First-principles data

Calculations on cubic neodymium hafnate (#227) with r²SCAN yield a unit cell volume (Z = 8) of 1215 Å³.